Calculated properties

Formula & Symmetry & Method & Remark & Result \\
\hline
PbSe2 & I4/mcm, #140 & PBEsol & without LO-TO splitting & highest optical phonon frequency at Γ 258 cm⁻¹ \\
MoSr2K3O6 & C2/m, #12 & r2SCAN+U & - & average partial charge on potassium by Bader partitioning 0.81 e; average partial charge on strontium by Bader partitioning 1.56 e; average partial charge on molybdenum by Bader partitioning 2.58 e; average partial charge on oxygen by Bader partitioning -1.36 e \\